RuFe3Ga4 (P4/mmm) / GGA-PBEsol (remark: another spin order may be lower) / net magnetic moment: 2.36 μB/formula unit
ZrCrAu8 (P4/m) / PBEsol+SOC (remark: another spin order may be lower) / total spin moment per formula unit: 3.43 μB
HgCdS2 (R3m) / r2SCAN+rVV10 / net magnetic moment: 0.00 μB/formula unit
Bi2CoO4 (Fddd) / r²SCAN / total magnetic moment: 0.00 μB/formula unit
Co2OsPd2 (P4/mmm) / r²SCAN / magnetic moment: 2.52 μB/formula unit
LiAgCu2O4 (C2/m) / r2SCAN+rVV10 / net moment per formula unit: 0.00 μB
Fe5Co2Pt2Ni (P4mm) / BEEF-vdW (remark: another spin order may be lower) / magnetic moment: 18.54 μB per formula unit
FeRhO3 (P6_3/mmc) / r2SCAN+U / total spin moment per formula unit: 0.00 μB
HgCd4Se5 (R3m) / HSE06+D3 / net moment: 0.00 μB/formula unit
Ba2NiZn (P63/mmc) / r2SCAN+rVV10 / magnetic moment: 0.00 μB per formula unit
LaMnSi2 (Cmcm) / LDA (remark: other calculations of this phase find no net moment) / total magnetization per formula unit: 1.71 μ_B
Ca2MgCo2 (Immm) / HSE06 (remark: another spin order may be lower) / total spin moment: 3.22 μB per formula unit
Ta2NbO6 (P42/mnm) / r²SCAN / net magnetic moment: 0.00 μB/formula unit
MnFe6Al5 (Cmmm) / r²SCAN / total spin moment: 0.00 μB per formula unit
NiPd2 (C2/m) / r²SCAN / total spin moment: 1.6 μB per formula unit
RbSc19Zr4O4 (P-6m2) / r²SCAN (remark: the magnetic order is undecided) / net magnetic moment: 9.04 μB/formula unit